First-principles data

Al2ZnMo [I4/mmm] was studied in DFT (r2SCAN), where its decomposition energy ΔEd (compound minus competing phases) equals 52 meV atom⁻¹ and its N(EF) equals 0.32 per eV per atom.
W2CoKO8 [P-3m1] was studied in DFT (r2SCAN), where its formation energy from the elements equals -2.07 eV per atom.
TiBe2O4 [I-42d] was studied in r2SCAN, of the electrons alone, at long wavelengths, where its refractive index (RI) equals 2.046 and its optical anisotropy Δn equals 0.162.
Within DFT (r2SCAN), HfNaI5 [Cmmm] is found to have a net magnetization of 0.00 μ_B/atom.